Within GGA-PBEsol, MoZr₃N₄ (Cmmm) is found to have a unit cell volume of 180.4 Å³, a number of atoms in the cell of 16 and a volume per atom of 11.27 Å³. ZnCdTe₂ (P3m1) was studied in Stillinger-Weber (force field), where its conventional cell volume (4 atoms) equals 124.1 Å³. Within HSE06 hybrid DFT, Li₅NaF₆ (C2/m) is found to have a volume of the unit cell of 212.6 Å³ and a number of formula units Z of 2. TaVC₂ (P4/mmm) was studied in GGA-PBE, where its volume of the conventional unit cell equals 41.14 Å³ and its number of atoms in the cell equals 4. Within DFT-LDA, InLuY₂O (P4/mmm) is found to have a unit cell volume of 99.49 Å³ and a number of formula units Z of 1. Mg2MnAl3 (Cmcm) was studied in r2SCAN meta-GGA, where its unit cell volume equals 412.6 Å³, its number of formula units Z equals 4 and its volume per atom equals 17.19 Å³. Within GGA-PBEsol, RuW₄Ta₅ (P4/mmm) is found to have a cell volume (Z = 1) of 163.2 Å³. Bi₅Mn₂Ba₂K (Cmcm) was studied in r2SCAN meta-GGA, where its unit cell volume equals 1368 Å³ and its number of formula units Z equals 4. Within r²SCAN+D3(BJ), Cs₃H₂F (I4/mmm) is found to have a volume of the unit cell of 352.6 Å³, a number of formula units Z of 2 and a volume per atom of 29.38 Å³. CsCl-type OsHf was studied in rSCAN, where its cell volume V (2 atoms) equals 34.10 Å³ and its volume per atom equals 17.05 Å³. Within GGA-PBE, B2 LiMg (Pm-3m) is found to have a unit-cell volume of 40.33 Å³, a number of formula units Z of 1 and a volume per atom of 20.16 Å³. ZnYSbO (P4/nmm) was studied in MACE-MPA-0 (machine-learned potential), where its unit cell volume (Z = 2) equals 162.0 Å³. Within GAM, IrGeP (Pmn2₁) is found to have a unit cell volume of 96.19 Å³ and a number of formula units Z of 2. Within DFT-LDA, Sn₃Fe₆SiGe₂ (Immm) is found to have a conventional cell volume of 303.8 Å³ and a number of atoms in the cell of 24. Y₃GeN₃O₂ (Fmm2) was studied in GGA-PBEsol, where its cell volume (72 atoms) equals 888.9 Å³. Rb3ThNp2S6 (C2/m) was studied in r²SCAN+rVV10, where its unit cell volume (24 atoms) equals 679.7 Å³ and its volume per atom equals 28.32 Å³.